DFT results

[r2SCAN+rVV10] Hf3NbN4 (#166): volume of the conventional unit cell (hexagonal axes) = 271.5 Å³, number of atoms in the cell = 24
[SevenNet-l3i5 (machine-learned potential)] SnMn3STe3 (#156): cell volume = 261.8 Å³, number of atoms in the cell = 8
[PBE+D3(BJ)] calcia (CaO): cell volume V = 110.3 Å³, number of formula units Z = 4
[Stillinger-Weber (force field)] Zn8S2Se3Te3 (#6): unit cell volume (16 atoms) = 388.0 Å³
[DFT (r2SCAN)] L12 LaPd3 (Pm-3m): cell volume V = 74.16 Å³, number of atoms in the cell = 4
[PET-MAD-S 1.6 (machine-learned potential)] Hf2GaC (#166): volume of the unit cell (hexagonal axes, Z = 3) = 194.5 Å³
[DFT (r2SCAN)] Sr2TlTaO6 (Fm-3m): conventional cell volume (40 atoms) = 574.0 Å³
[r2SCAN+rVV10] Ba3In2UO9 (P-3m1): unit-cell volume (Z = 1) = 229.8 Å³, volume per atom = 15.32 Å³
[SevenNet-l3i5 (machine-learned potential)] Hf6CuTeSe (#174): cell volume (Z = 1) = 181.2 Å³
[DFT (r2SCAN)] La3Rh7Pt2 (#166): unit cell volume (hexagonal axes, Z = 3) = 660.2 Å³
[MS-PBEl] yttrium(III) oxide (Y2O3) (#194): unit cell volume = 154.6 Å³, number of formula units Z = 2
[DFT-PBEsol] SrSb (#71): volume of the conventional unit cell (8 atoms) = 305.5 Å³, volume per atom = 38.19 Å³
[DFT (r2SCAN)] TiMo3 (#10): volume of the conventional unit cell = 62.48 Å³, number of formula units Z = 1
[PET-OMAD-S (machine-learned potential)] LaAuSi (#63): unit-cell volume (Z = 4) = 270.6 Å³
[DFT (r2SCAN)] Pt2Bi5 (#15): volume of the conventional unit cell = 769.4 Å³, number of atoms in the cell = 28
[PET-OMat-S (machine-learned potential)] RuCoIrNiSi8 (#10): unit cell volume = 171.0 Å³, number of formula units Z = 1, volume per atom = 14.25 Å³
[DFT (r2SCAN)] CoRh2Be (P4/mmm): unit-cell volume (Z = 1) = 46.56 Å³
[HISS+SOC] Sr3Sb2O8 (R-3m): unit-cell volume (hexagonal axes, Z = 3) = 608.0 Å³
[MACE-MPA-0 (machine-learned potential)] Ba3SrBi2 (#71): unit cell volume = 530.6 Å³, number of formula units Z = 2
[r2SCAN+D3(BJ)] SbNbS4 (#82): unit-cell volume (12 atoms) = 336.8 Å³
[DFT-PBEsol] In5P2As2Sb (#119): unit cell volume = 565.1 Å³, number of atoms in the cell = 20
[SevenNet-0 (machine-learned potential)] KSrNb2O6 (#123): unit cell volume (Z = 1) = 134.8 Å³
[DFT (r2SCAN)] TlHoTe2 (#166): unit cell volume (hexagonal axes) = 414.5 Å³, number of formula units Z = 3, volume per atom = 34.54 Å³
[rVV10] tantalum nickel sulfide (Ta2NiS5) (#63): conventional cell volume (Z = 4) = 644.2 Å³, volume per atom = 20.13 Å³